Formula  Method  Remark  Result
hexagonal MnSb(10-10) deposited on tetragonal BiOBr(001)  r2SCAN+rVV10  this method failed a lab check: work of separation  ideal work of separation 0.25 J/m²
Hf(0001)–Sr-terminated SrHfO3(010) interface  r2SCAN+rVV10  this method failed a lab check: a work of adhesion's change between two substrates  ideal work of separation 1.35 J/m²; work of adhesion (lesser of the work of separation and twice the metal surface energy) 1.35 J/m²; contact angle 112 deg
cubic YH2(111) deposited on monoclinic Ba3P14(10-1)  r2SCAN+rVV10  this method failed a lab check: work of separation  ideal work of separation 0.53 J/m²
R-3m Sb2Te3(0001) on Fd-3m Si(110), fit 3  r2SCAN+rVV10  -  ideal work of separation 0.926 J/m²; minimum interfacial distance 2.59 Å; interface dipole Δ -0.114 eV
hexagonal Tm(0001) deposited on cubic GaN(110)  r2SCAN+rVV10  this method failed a lab check: work of separation  ideal work of separation 3.37 J/m²
orthorhombic Na2PtO2(001) deposited on monoclinic ZrMo2O8(001)  r2SCAN+rVV10  -  ideal work of separation 0.75 J/m²; minimum interfacial distance 2.31 Å; interface dipole Δ -2.19 eV
cubic C(100) deposited on cubic BaSe(100)  r2SCAN+rVV10  -  ideal work of separation 0.726 J/m²; minimum interfacial distance 1.92 Å
W(110) on YPO4(100) (zircon structure)  r2SCAN+rVV10  this method failed a lab check: a work of adhesion's change between two substrates  ideal work of separation 0.99 J/m²; work of adhesion (lesser of the work of separation and twice the metal surface energy) 0.99 J/m²; contact angle 138 deg
Fm-3m HgF2(100) on P63/mmc WSe2(0001), fit 2  r2SCAN+rVV10  -  ideal work of separation 0.393 J/m²; minimum interfacial distance 2.91 Å
tetragonal TiAl3(101) deposited on orthorhombic CaSO4(001)  r2SCAN+rVV10  this method failed a lab check: work of separation  ideal work of separation 0.44 J/m²
hexagonal Ti5Si3(10-10) deposited on orthorhombic CrB(010)  r2SCAN+rVV10  -  ideal work of separation 5.32 J/m²; minimum interfacial distance 2.36 Å; contact potential difference -0.61 eV
Ag(111)–S-terminated Ti2SC(0001) interface  r2SCAN+rVV10  -  ideal work of separation 1.52 J/m²; work of adhesion (lesser of the work of separation and twice the metal surface energy) 1.52 J/m²; contact angle 77 deg; interfacial separation 2.41 Å